Crystal  Space group  Functional  Result  lab value
Mg3Fe2O4(OH)4  P-3m1, No. 164  r2SCAN+rVV10  theoretical least direct gap 0.33 eV  -
chlorine trifluoride oxide  P-1, No. 2  HSE  theoretical least direct gap 5.79 eV  -
VSiO(PO4)2  P4/ncc, No. 130  r2SCAN+U  theoretical least direct gap 2.62 eV  -
cubic cobalt(II) oxide  Fm-3m, No. 225  r2SCAN+U+rVV10  theoretical least direct gap 3.10 eV  -
Rb2NiAs2  Pnma, No. 62  HSE  theoretical least direct gap 2.03 eV  -
cubic perovskite CsHgF3  Pm-3m, No. 221  HSE  theoretical least direct gap 4.74 eV; density 6.61 g/cm³; energy above competing phases -22 meV/atom  -
Sb3AsO2S4  P1, No. 1  r2SCAN+D4  theoretical least direct gap 1.30 eV  -
manganese sulfide  P6_3mc, No. 186  HSE  theoretical least direct gap 4.02 eV; density 3.25 g/cm³  density = 3.248 g/cm³ (wurtzite)
K2PdH8F12  P-1, No. 2  HSE  theoretical least direct gap 3.99 eV  -
dicalcium germanide  Pnma, No. 62  HSE  theoretical least direct gap 0.70 eV  -
Sn2WO6  P3, No. 143  HSE  theoretical least direct gap 2.07 eV  -
NaHgO  I4/mmm, No. 139  HSE  theoretical least direct gap 1.75 eV  -
LiCuF4  I4/mcm, No. 140  HSE  theoretical least direct gap 3.74 eV  -
K7I5  C2/m  HSEsol  theoretical least direct gap 1.10 eV; density 2.60 g/cm³; energy above competing phases 109 meV/atom  -
CaMg4O5  R-3m, No. 166  HSE  theoretical least direct gap 6.14 eV; density 3.56 g/cm³; energy above competing phases 65 meV/atom  -
Ca2PtTiO6  P2_1/c, No. 14  HSE  theoretical least direct gap 2.39 eV; theoretical band gap with spin-orbit coupling 2.30 eV  -
Sr2CoSbO6  P-1  r2SCAN+U  theoretical least direct gap 1.68 eV  -
Bi2GaSe4Cl  C2/m, No. 12  HSE  theoretical least direct gap 1.82 eV  -
RuMo2Se4  P-1, No. 2  HSE  theoretical least direct gap 0.92 eV  RuMo2Se4 (Chevrel phase, R-3): band gap = 1.3 eV
NaCu3TiSe4  P-43m, No. 215  r²SCAN  theoretical least direct gap 1.95 eV  -
Cs2Co2O5  P6_3, No. 173  r2SCAN+U  theoretical least direct gap 1.70 eV  -
LuOCl  P4/nmm  optB86b-vdW  theoretical least direct gap 4.98 eV  -
SnGe4Te5  P1  r2SCAN+rVV10  theoretical least direct gap 0.55 eV  -
AgTaO3  P4/mbm  HSE  theoretical least direct gap 3.19 eV  -